DFT results

r2SCANh run on rock-salt MgS (Fm-3m) finished: volume of the unit cell (Z = 4) = 140.5 Å³
GGA-PBEsol run on calcium nitride hydride (#166) finished: volume of the unit cell (hexagonal axes, Z = 3) = 186.7 Å³